Simulation summary

We ran r²SCAN+rVV10 on PtS2 (platinum disulphide) (P-3m1) (remark: doubtful: it relaxed to a cell whose proportions differ from the given one's by over 8%) and found that its unit cell volume is 56.07 Å³ and its number of formula units Z is 1. We ran DFT (PBEsol) on ScTiNi4Al2 intermetallic (P4/mmm) and found that its cell volume V is 103.0 Å³, its number of atoms in the cell is 8 and its volume per atom is 12.88 Å³. We ran DFT (PBE) on Ga4AlP5 (Cm) and found that its unit cell volume is 417.4 Å³ and its number of atoms in the cell is 20. When Mn2NiPtSb2 (R3m) is calculated with r2SCAN meta-GGA, the conventional cell volume (hexagonal axes, Z = 3) is 333.9 Å³. When β-TaRu is calculated with SevenNet-l3i5 (machine-learned potential), the unit cell volume is 32.13 Å³ and the number of formula units Z is 1. When NaAuO2 (sodium aurate) (Cmcm) is calculated with SevenNet-0 (machine-learned potential), the unit-cell volume (Z = 4) is 253.9 Å³. When the cesium cobalt oxide CsCoO2 (I-42d) is calculated with r²SCAN+U, the cell volume V is 290.9 Å³ and the number of atoms in the cell is 16. We ran DFT-LDA on SnSe (stannous selenide) (F-43m) and found that its unit cell volume is 285.1 Å³ and its number of formula units Z is 4. When SnSTe (P-3m1) is calculated with DFT-LDA, the unit cell volume (Z = 2) is 153.3 Å³. We ran r2SCAN meta-GGA on the vanadium manganese cobalt silicide V2Mn3CoSi2 (R3m) and found that its cell volume V (hexagonal axes, 24 atoms) is 263.0 Å³. When the bismuth vanadium oxide Bi2VO4 (C2/c) is calculated with r²SCAN+U+rVV10, the cell volume is 1863 Å³ and the number of atoms in the cell is 112. When the tungsten hafnium sulfide WHfS4 (C2/m) is calculated with BEEF-vdW, the volume of the unit cell is 259.2 Å³ and the number of formula units Z is 2. When YMnSi (P4/nmm) is calculated with r²SCAN+rVV10, the cell volume is 114.8 Å³ and the number of formula units Z is 2. When SnSiO4 (P2/c) is calculated with r2SCAN meta-GGA, the cell volume is 115.8 Å³ and the number of formula units Z is 2. We ran r2SCAN meta-GGA on SrPd2GeSb (P4/nmm) and found that its unit cell volume (Z = 2) is 215.4 Å³. We ran HSE06 hybrid DFT on KLiCdO2 (C2/m) and found that its volume of the conventional unit cell is 307.5 Å³, its number of atoms in the cell is 20 and its volume per atom is 15.37 Å³.